We ran HSE on SiGe₅ in P-4m2, tetragonal and found that its conventional cell volume (12 atoms) is 269.0 Å³ and its volume per atom is 22.42 Å³.

We ran rVV10 on TeSeO₄ in Pmc2₁, orthorhombic and found that its conventional cell volume is 182.8 Å³, its number of formula units Z is 2 and its volume per atom is 15.23 Å³.

We ran r2SCAN+U on Na2BaFeV2O8 in C2/m and found that its conventional cell volume is 383.9 Å³ and its number of atoms in the cell is 28.

When NiCoSi₂ in Pmn2₁, orthorhombic is calculated with MACE-MPA-0 (machine-learned potential), the conventional cell volume (8 atoms) is 94.49 Å³ and the volume per atom is 11.81 Å³.

When Zr₂HfPb₃O₉ in Cmmm, orthorhombic is calculated with WC, the conventional cell volume is 426.6 Å³, the number of atoms in the cell is 30 and the volume per atom is 14.22 Å³.

When ZrTi₂SrO₆ in P4/mmm, tetragonal is calculated with MACE-MPA-0 (machine-learned potential), the conventional cell volume (10 atoms) is 118.2 Å³ and the volume per atom is 11.82 Å³.

We ran PET-OMAD-S (machine-learned potential) on AuCu₂Pt₂Ba in Cccm, orthorhombic and found that its conventional cell volume is 441.7 Å³ and its number of atoms in the cell is 24.

When Rh₂USi₂ in I4/mmm, tetragonal is calculated with PET-OMat-S (machine-learned potential), the conventional cell volume (Z = 2) is 163.1 Å³.